Q: What does SevenNet-l3i5 (machine-learned potential) give for TiMo5 in Cmmm?
A: The unit cell volume (12 atoms) is 190.7 Å³.

Q: What does r²SCAN give for rhombohedral W2V3Ti2 in #166?
A: The unit cell volume (hexagonal axes, Z = 3) is 319.6 Å³.

Task: estimate the BEEF-vdW result for monoclinic Sn2Te5 in #12.
Answer: unit cell volume 534.9 Å³, number of atoms in the cell 14 and volume per atom 38.21 Å³

Task: estimate the PBE+D3(BJ) result for rhombohedral Bi2Sc2Te3 in #166.
Answer: unit cell volume (hexagonal axes, Z = 3) 616.1 Å³

Task: estimate the r2SCAN+rVV10 result for orthorhombic Fe2SiO3Se in #63.
Answer: unit cell volume 869.1 Å³ and number of atoms in the cell 56

Task: estimate the r²SCAN result for tetragonal Pd2KSb2 in #139.
Answer: unit cell volume (Z = 4) 481.4 Å³

Task: estimate the vdW-DF3-opt2 result for orthorhombic ZrZn2O4 in #74.
Answer: unit cell volume (28 atoms) 334.9 Å³

Q: What does PBEsol give for trigonal Ga5InSb5As in #156?
A: The unit cell volume is 342.4 Å³ and the number of formula units Z is 1.

Q: What does HSE06 give for hexagonal MnSiN2 in #194 (remark: not the ground state)?
A: The unit cell volume (Z = 2) is 79.80 Å³.

Task: estimate the PBEsol result for W4Pd5Pt3 in C2.
Answer: unit cell volume 353.8 Å³ and number of formula units Z 2

Task: estimate the r2SCAN+U result for rhombohedral MoEuF6 in #148.
Answer: unit cell volume (hexagonal axes) 407.0 Å³ and number of formula units Z 3

Q: What does r²SCAN give for SrPt2GaAl in I-4m2?
A: The unit cell volume is 199.3 Å³ and the number of formula units Z is 2.

Q: What does r²SCAN give for tetragonal SnPd5Sc in #123?
A: The unit cell volume is 119.8 Å³ and the number of atoms in the cell is 7.

Q: What does PBE give for monoclinic Zr4Sr3BaO12 in #6?
A: The unit cell volume is 288.3 Å³ and the number of formula units Z is 1.

Task: estimate the LDA result for monoclinic C5Cl2BrI2N in #14.
Answer: unit cell volume 896.8 Å³ and number of formula units Z 4

Task: estimate the MACE-MPA-0 (machine-learned potential) result for anti-Ruddlesden–Popper Bi2Ca4O.
Answer: unit cell volume 383.6 Å³, number of formula units Z 2 and volume per atom 27.40 Å³

Q: What does HSE06 give for Cd7BeS6Se2 in P3m1?
A: The unit cell volume (16 atoms) is 399.1 Å³ and the volume per atom is 24.95 Å³.

Task: estimate the WC result for tetragonal SnPb in #123.
Answer: unit cell volume 60.12 Å³, number of atoms in the cell 2 and volume per atom 30.06 Å³

Task: estimate the CHGNet 0.3.0 (machine-learned potential) result for hexagonal Cu5W in #182.
Answer: unit cell volume (12 atoms) 151.4 Å³

Q: What does PBEsol give for Nb2Hg2O7 pyrochlore?
A: The unit cell volume (88 atoms) is 1142 Å³ and the volume per atom is 12.98 Å³.

Task: estimate the SevenNet-l3i5+D3(BJ) (machine-learned potential) result for tetragonal CdMgO2 in #115.
Answer: unit cell volume (4 atoms) 56.68 Å³ and volume per atom 14.17 Å³

Task: estimate the r²SCAN result for orthorhombic Zr3Ge2Sb4 in #25.
Answer: unit cell volume 398.7 Å³ and number of formula units Z 2

Task: estimate the r2SCAN+SOC result for trigonal TlCdRbCl6 in #149.
Answer: unit cell volume 291.5 Å³ and number of atoms in the cell 9

Task: estimate the PBE+D3 result for cubic GaIn3Sb4 in #215.
Answer: unit cell volume (8 atoms) 274.0 Å³